Calculated properties

| crystal | space group | theory | result |
|---|---|---|---|
| ScNbO4 | C2/m, no. 12 | DFT (PBEsol) | unit-cell volume 325.7 Å³; number of atoms in the cell 24 |
| Cs3RbTe | Pm-3m, no. 221 | DFT (PBE) | unit-cell volume 431.9 Å³; number of formula units Z 1 |
| Al2S2Se | I4_1md, no. 109 | mBEEF | unit-cell volume (Z = 4) 496.8 Å³; volume per atom 24.84 Å³ |
| CsSiS3 | P-1 | optB88-vdW | unit-cell volume (Z = 2) 281.7 Å³; volume per atom 28.17 Å³ |
| MgNb2S4 | Pnnm, no. 58 | MACE-MPA-0 (machine-learned potential) | unit-cell volume 252.6 Å³; number of atoms in the cell 14 |
| K2SiP2 | Ibam | HSEsol | unit-cell volume (20 atoms) 529.6 Å³ |
| AgRh2Si | P4/mmm, no. 123 | MACE-MPA-0 (machine-learned potential) | unit-cell volume 58.00 Å³; number of atoms in the cell 4; volume per atom 14.50 Å³ |
| CaRuIn | Pnma, no. 62 | r²SCAN+rVV10 | unit-cell volume (12 atoms) 259.1 Å³ |
| Co2CrBr6 | Pnnm | r²SCAN+U+rVV10 | unit-cell volume 446.0 Å³; number of formula units Z 2 |
| Pt5Ag3 | Cmmm, no. 65 | EAM (force field) | unit-cell volume 242.5 Å³; number of atoms in the cell 16; volume per atom 15.16 Å³ |
| CsScZnF6 | P312, no. 149 | DFT (PBEsol) | unit-cell volume (9 atoms) 165.9 Å³; volume per atom 18.43 Å³ |
| Ni2Al3 | I4/mmm, no. 139 | hybrid DFT (HSE06) | unit-cell volume (Z = 2) 125.1 Å³ |
| AgAlO2 | P4/mmm, no. 123 | DFT-LDA | unit-cell volume 46.41 Å³; number of atoms in the cell 4; volume per atom 11.60 Å³ |
| LaFe2Ge2 | I4/mmm | r²SCAN+SOC | unit-cell volume 171.6 Å³; number of atoms in the cell 10; volume per atom 17.16 Å³ |
| CdAlAsSe | R3m | DFT (r2SCAN) | unit-cell volume (hexagonal axes) 304.8 Å³; number of formula units Z 3 |
| TlPO3 | P-42_1c, no. 114 | DFT (PBEsol) | unit-cell volume (40 atoms) 636.3 Å³ |
| Mn2CoGa | Imm2, no. 44 | DFT (r2SCAN) | unit-cell volume 104.8 Å³; number of atoms in the cell 8; volume per atom 13.10 Å³ |
| B2 ScAl | - | DFT-LDA | unit-cell volume (2 atoms) 36.12 Å³; volume per atom 18.06 Å³ |
| TiV3 | P4/mmm, no. 123 | vdW-DF3-opt1 | unit-cell volume (Z = 1) 55.04 Å³; volume per atom 13.76 Å³ |
| AsS2 | C2/m, no. 12 | MACE-MPA-0+D3(BJ) (machine-learned potential) | unit-cell volume 256.2 Å³; number of atoms in the cell 12 |
| Al4NPAs2 | Pm, no. 6 | DFT (PBEsol) | unit-cell volume 147.6 Å³; number of formula units Z 1 |
| Gd9Nb4As | P6_3/mmc, no. 194 | PBE+U | unit-cell volume (Z = 2) 779.2 Å³; volume per atom 27.83 Å³ |
| LaCaAuAg | F-43m, no. 216 | DFT-LDA | unit-cell volume 381.3 Å³; number of atoms in the cell 16 |
| Bi2Sb2Se3Te3 | R3m | PBE+D3(BJ) | unit-cell volume (hexagonal axes) 893.1 Å³; number of atoms in the cell 30; volume per atom 29.77 Å³ |
| PbSiC2 | Pmm2, no. 25 | rev-vdW-DF2 | unit-cell volume (Z = 1) 62.67 Å³ |
| Ti2Sn3S10 | C2/m | PBE+D3(BJ) | unit-cell volume (30 atoms) 627.8 Å³ |
| Zr2CuAl | Pmmm | SCAN | unit-cell volume 71.87 Å³; number of formula units Z 1; volume per atom 17.97 Å³ |
| LiIn3 | Pm-3m, no. 221 | PET-OMAD-S (machine-learned potential) | unit-cell volume 89.50 Å³; number of atoms in the cell 4 |
| RaPdCl5 | Immm, no. 71 | r²SCAN+rVV10 | unit-cell volume 365.0 Å³; number of formula units Z 2 |
| MgNdCo2P2 | P-3m1, no. 164 | BEEF-vdW | unit-cell volume (Z = 1) 92.86 Å³ |
| Mg5Cd2O7 | C2/m, no. 12 | SevenNet-0 (machine-learned potential) | unit-cell volume (28 atoms) 305.2 Å³; volume per atom 10.90 Å³ |
| Fe5Pt | Cmmm, no. 65 | DFT (r2SCAN) | unit-cell volume (12 atoms) 151.1 Å³ |